* URu2Al10 in Cmcm: r²SCAN elastic constant C11 246 GPa, elastic constant C12 54.4 GPa, elastic constant C13 65.3 GPa, elastic constant C22 267 GPa, elastic constant C23 59.9 GPa, elastic constant C33 238 GPa
* LiClO4·3H2O in P63mc: r2SCAN+rVV10 convex hull distance ΔE_hull 9 meV atom⁻¹, cohesive energy 3.40 eV atom⁻¹, volumetric mass density 2.05 g/cm³; vs lab value: density 1.89 g/cm³
* Zr2AgIn2 in C2/m: r²SCAN Zr 4d projected DOS at the Fermi level (states/eV per Zr atom) 1.06, Ag 4d projected DOS at the Fermi level (states/eV per Ag atom) 0.069, In 5s projected DOS at the Fermi level (states/eV per In atom) 0.023, In 5p projected DOS at the Fermi level (states/eV per In atom) 0.21
* La2Au2Zn in P4/mbm: r²SCAN reflectance dip wavelength 440 nm, reflectance at the dip minimum 37 %